Computed values

Task: estimate the PBEsol+DMFT result for C11b NbSi2 (I4/mmm, No. 139) (applied [100]–[001] shear of +2.25%).
Answer: electronic heat capacity coefficient 2.268 mJ/(mol K²)
In experiments on unstrained NbSi2 (P6222), the Sommerfeld coefficient is 3.45 mJ/(mol K²) (low-temperature specific heat).

Q: What does PBEsol+DMFT give for Sn2Co2Au (Pmma, No. 51)?
A: The electronic heat capacity coefficient is 14.840 mJ/(mol K²).

Q: What does PBEsol+DMFT give for a (0001)-oriented film of Nb2Ta2Hf (≈10-Å-thick layer with the outermost Ta substituted by V, indices in the ordered crystal's lattice basis)?
A: The electronic heat capacity coefficient is 43.710 mJ/(mol K²).

Task: estimate the r2SCAN result for La2O2CN2 (P-3m1, No. 164).
Answer: phonon entropy at 50 K 11.2 J/(mol K), phonon entropy at 100 K 41.3 J/(mol K), phonon entropy at 200 K 103.6 J/(mol K), phonon entropy at 298 K 152.6 J/(mol K), phonon entropy at 600 K 254.1 J/(mol K) and phonon entropy at 1000 K 336.7 J/(mol K)

Q: What does r2SCAN give for ordered PdGe0.75Si0.25 (Pm, No. 6)?
A: The energy above the ground-state hull is 30 meV/atom, the cohesion energy is 4.53 eV per atom, the electronic DOS g(EF) is 0.25 per eV per atom, the bare Sommerfeld coefficient is 1.20 mJ/(mol K²) and the ρ_calc is 8.82 g/cm³.

Task: estimate the a learned potential, harmonic, on a structure that the potential relaxed and DFT didn't result for NbKS5 (P21/c, No. 14).
Answer: upper-to-lower edge frequency ratio of the lowest phonon band gap (machine-learning potential, 1 if no gap) 1.1, EZP (ML potential) 42.6 meV/atom and harmonic lattice entropy at 298 K from ML force field phonons 201.6 J/(mol K)

Task: estimate the r2SCAN result for AlPtY (P21/m, No. 11).
Answer: energy above the ground-state hull 26 meV/atom, cohesion energy 5.68 eV per atom, electronic DOS g(EF) 0.54 per eV per atom, bare Sommerfeld coefficient 3.84 mJ/(mol K²), ρ_calc 8.75 g/cm³ and E_form (SOC) -1.210 eV per atom

Task: estimate the r2SCAN result for RuSnSbO6 (P42nm, No. 102).
Answer: constant-volume heat capacity at 50 K 16.2 J/(mol K), constant-volume heat capacity at 100 K 59.4 J/(mol K), constant-volume heat capacity at 200 K 126.0 J/(mol K), constant-volume heat capacity at 298 K 164.7 J/(mol K), constant-volume heat capacity at 600 K 205.2 J/(mol K) and constant-volume heat capacity at 1000 K 216.9 J/(mol K)

Q: What does r2SCAN give for Nb2Ti3Ge3 (P63/mcm, No. 193)?
A: The energy above the ground-state hull is 47 meV/atom, the cohesion energy is 5.46 eV per atom, the electronic DOS g(EF) is 0.65 per eV per atom, the bare Sommerfeld coefficient is 12.32 mJ/(mol K²) and the ρ_calc is 6.78 g/cm³.

Q: What does PET-OMAD-S (machine-learned potential) give for ordered Ga0.5Al0.5P (R3m, No. 160)?
A: The lowest zone-centre optic mode frequency (negative when imaginary) is 66.02 cm^-1, the orientation-averaged linear thermal expansion coefficient αL(300 K) is 4.738 ppm/K, the linear thermal expansion coefficient perpendicular to the c axis at 300 K is 3.972 ppm/K, the linear thermal expansion coefficient parallel to the c axis at 300 K is 6.270 ppm/K, the mean Gruneisen parameter ⟨γ⟩ (300 K) is 0.607 and the heat capacity at 300 K under constant pressure is 42.96 J/(mol K).

Q: What does r²SCAN+rVV10 give for SrCuInSe3 (P21/m)?
A: The phonon entropy at 50 K is 33.6 J/(mol K), the phonon entropy at 100 K is 96.0 J/(mol K), the phonon entropy at 200 K is 185.4 J/(mol K), the phonon entropy at 298 K is 241.8 J/(mol K), the phonon entropy at 600 K is 345.0 J/(mol K) and the phonon entropy at 1000 K is 420.6 J/(mol K).

Q: What does r2SCAN give for Fe2V4Hf3 (P-1, No. 2)?
A: The energy above the ground-state hull is 0.0 meV/atom, the cohesion energy is 5.36 eV per atom, the electronic DOS g(EF) is 0.68 per eV per atom, the bare Sommerfeld coefficient is 14.31 mJ/(mol K²), the ρ_calc is 10.12 g/cm³ and the E_form (SOC) is -0.127 eV per atom.

Task: estimate the PBEsol+DMFT result for MoPt (Pmma) (-1% uniaxial strain along [001]).
Answer: electronic heat capacity coefficient 4.330 mJ/(mol K²)

Q: What does r2SCAN give for cubic Laves phase Ni2Pr?
A: The constant-volume heat capacity at 50 K is 26.1 J/(mol K), the constant-volume heat capacity at 100 K is 54.0 J/(mol K), the constant-volume heat capacity at 200 K is 68.4 J/(mol K), the constant-volume heat capacity at 298 K is 72.0 J/(mol K), the constant-volume heat capacity at 600 K is 74.1 J/(mol K) and the constant-volume heat capacity at 1000 K is 74.7 J/(mol K).
Experimentally, it has a heat capacity of 77.62 J/(mol K) (298.15 K).

Q: What does r²SCAN+rVV10, harmonic give for TmAgTe2 (P3m1) (element: Te)?
A: The r2SCAN ratio of the top to the bottom of the first phonon gap (1 if gapless) is 1, the r2SCAN zero-point vibrational energy is 17.4 meV/atom, the r2SCAN phonon entropy Sph(298 K) is 194.0 J/(mol K), the mean vibration frequency of tellurium atoms with the r²SCAN meta-GGA is 107 cm^-1, the ⟨F⟩_Te (r²SCAN) is 98 N/m and the 1D u_rms(Te) at 0 K (r2SCAN) is 0.041 Å.

Q: What does PBEsol+DMFT give for Zn2NiCo11Ru2 (I4/mmm, No. 139) (+2% equibiaxial strain in (001))?
A: The electronic heat capacity coefficient is 215.7 mJ/(mol K²).

Q: What does r²SCAN+rVV10 give for bismoclite (BiOCl)?
A: The phonon entropy at 50 K is 11.4 J/(mol K), the phonon entropy at 100 K is 33.3 J/(mol K), the phonon entropy at 200 K is 68.4 J/(mol K), the phonon entropy at 298 K is 93.9 J/(mol K), the phonon entropy at 600 K is 142.8 J/(mol K) and the phonon entropy at 1000 K is 180.3 J/(mol K).
In experiments on it, the standard entropy is 103.05 J/(mol K) (298 K).

Q: What does r2SCAN give for Ca3Au8Sb (R3m)?
A: The energy above the ground-state hull is 104 meV/atom, the cohesion energy is 3.57 eV per atom, the electronic DOS g(EF) is 0.33 per eV per atom, the bare Sommerfeld coefficient is 9.2 mJ/(mol K²), the ρ_calc is 11.91 g/cm³ and the E_form (SOC) is -0.566 eV per atom.

Q: What does r2SCAN give for ordered W0.5Mo0.5 (Fd-3m, No. 227)?
A: The constant-volume heat capacity at 50 K is 4.7 J/(mol K), the constant-volume heat capacity at 100 K is 14.6 J/(mol K), the constant-volume heat capacity at 200 K is 21.5 J/(mol K), the constant-volume heat capacity at 298 K is 23.3 J/(mol K), the constant-volume heat capacity at 600 K is 24.5 J/(mol K) and the constant-volume heat capacity at 1000 K is 24.8 J/(mol K).

Task: estimate the r²SCAN, harmonic, at constant volume result for AgCl (P63/mmc, No. 194).
Answer: harmonic heat capacity CV at 298 K (r2SCAN) 48.8 J/(mol K)
Experimentally, AgCl (Fm-3m) has a heat capacity of 50.79 J/(mol K) (298 K).

Q: What does PBEsol+DMFT give for PtPdTe3Se (P3m1)?
A: The electronic heat capacity coefficient is 7.152 mJ/(mol K²).

Q: What does PBEsol+DMFT give for Al6CoMo4Fe (Amm2, No. 38)?
A: The electronic heat capacity coefficient is 27.79 mJ/(mol K²).

Task: estimate the PBEsol+DMFT at 600 K with a fixed double counting result for Ga3NiLa4 (Pmm2, No. 25).
Answer: magnetic-ion share of the DMFT DOS at the gap edge where that share is smaller (0 if gapless or if a wide band sets the gap) 0.00 % and electronic heat capacity coefficient by DMFT 22.4 mJ/(mol K²)

Q: What does r²SCAN+U give for BaY2NiO5 (Immm)?
A: The phonon entropy at 50 K is 16.2 J/(mol K), the phonon entropy at 100 K is 58.5 J/(mol K), the phonon entropy at 200 K is 144.9 J/(mol K), the phonon entropy at 298 K is 214.2 J/(mol K), the phonon entropy at 600 K is 355.5 J/(mol K) and the phonon entropy at 1000 K is 467.1 J/(mol K).

Task: estimate the r2SCAN result for BaRhAl4 (Pmma).
Answer: energy above the ground-state hull 14 meV/atom, cohesion energy 4.23 eV per atom, electronic DOS g(EF) 0.32 per eV per atom, bare Sommerfeld coefficient 4.62 mJ/(mol K²) and ρ_calc 4.46 g/cm³

Task: estimate the r2SCAN result for Zr2HfYN4 (R3m, No. 160).
Answer: energy above the ground-state hull 25 meV/atom, cohesion energy 7.07 eV per atom, electronic DOS g(EF) 0.29 per eV per atom, bare Sommerfeld coefficient 5.36 mJ/(mol K²), ρ_calc 8.43 g/cm³ and E_form (SOC) -1.946 eV per atom

Q: What does r2SCAN give for AlZn2AuSr (I4mm, No. 107)?
A: The energy above the ground-state hull is 64 meV/atom, the cohesion energy is 2.77 eV per atom, the electronic DOS g(EF) is 0.47 per eV per atom, the bare Sommerfeld coefficient is 5.55 mJ/(mol K²), the ρ_calc is 6.98 g/cm³ and the E_form (SOC) is -0.432 eV per atom.

Q: What does PBEsol+DMFT give for Co5Pd4 (I4/mmm, No. 139)?
A: The electronic heat capacity coefficient is 301.95 mJ/(mol K²).

Q: What does r²SCAN+rVV10, harmonic, at constant volume give for AlCdSbTe (Pmn21, No. 31)?
A: The harmonic heat capacity CV at 298 K (r2SCAN) is 94.0 J/(mol K).

Task: estimate the r2SCAN result for SnHf4C2Te (P-6m2, No. 187).
Answer: energy above the ground-state hull 51 meV/atom, cohesion energy 6.64 eV per atom, electronic DOS g(EF) 0.28 per eV per atom, bare Sommerfeld coefficient 5.28 mJ/(mol K²), ρ_calc 11.69 g/cm³ and E_form (SOC) -0.861 eV per atom

Task: estimate the r2SCAN result for SrAu2Si2 (P4/nmm).
Answer: energy above the ground-state hull 36 meV/atom, cohesion energy 4.09 eV per atom, electronic DOS g(EF) 0.37 per eV per atom, bare Sommerfeld coefficient 4.35 mJ/(mol K²), ρ_calc 8.95 g/cm³ and E_form (SOC) -0.525 eV per atom

Q: What does r2SCAN give for Sc2NbZn6 (P6/mmm)?
A: The energy above the ground-state hull is 49 meV/atom, the cohesion energy is 2.89 eV per atom, the electronic DOS g(EF) is 0.51 per eV per atom, the bare Sommerfeld coefficient is 10.80 mJ/(mol K²) and the ρ_calc is 6.51 g/cm³.